Calculated properties

formula, symmetry, functional, result
AgZn4, No. 71, r²SCAN, Ag 4d projected DOS at the Fermi level (states/eV per Ag atom) 0.032; Zn 3d projected DOS at the Fermi level (states/eV per Zn atom) 0.006
Co3RuS8, R-3, r²SCAN, Co 3d projected DOS at the Fermi level (states/eV per Co atom) 0.57; Ru 4d projected DOS at the Fermi level (states/eV per Ru atom) 0.28; S 3p projected DOS at the Fermi level (states/eV per S atom) 0.18